Within r²SCAN+rVV10, C$_{24}$H$_{30}$S$_2$Se$_4$ (P-1, no. 2) is found to have an electron effective mass along a direction 11° from [001] of 19 mₑ and an electron effective mass at 14° from the normal to the bc plane of 37 mₑ. the SnONH (0001) surface (R3m, no. 160) was studied in r²SCAN+rVV10 (remark: may be polar), where its surface energy σ equals 0.77 J/m^2. Within HSE06, Ho$_2$Si$_2$O$_7$ (P-1, no. 2) (remark: 4f levels left out) is found to have a calculated electronic band gap of 6.48 eV. LaCoTcO6 (P312) was studied in r²SCAN+U, where its magnetization M equals 0.00 μB per atom. Within r²SCAN shifted to the HSE06 gap, RbBS$_3$ (P2$_1$/c, no. 14) is found to have a direct absorption onset at α = 1 μm⁻¹ of 3.72 eV, a calculated onset energy in excess of the band gap E$_g$ of 0.25 eV and a direct contribution to the absorption coefficient at 589 nm of 0.00 per μm. cubic perovskite AgNiF3 (Pm-3m) was studied in r²SCAN+U, where its formation energy from the elements equals -1.84 eV per atom. Be$_3$CdSeTe$_3$ (R3m, no. 160) was studied in r2SCAN, where its lowest zone-centre optic mode frequency (negative when imaginary) equals 33.78 cm-1, its ⟨ε$_∞$⟩ equals 6.905 and its mean long-wavelength refractive index equals 2.628. Rb(N$_2$)(N$_3$) (Pmmn, no. 59) was studied in r²SCAN + spin-orbit coupling, where its spin splitting ΔE$_{VB}$ equals 0.00 meV, its VB spin-splitting coefficient α equals 0.00 eV Å, its conduction-band spin splitting equals 0.00 meV and its spin-splitting coefficient α$_{CB}$ equals 0.00 eV Å.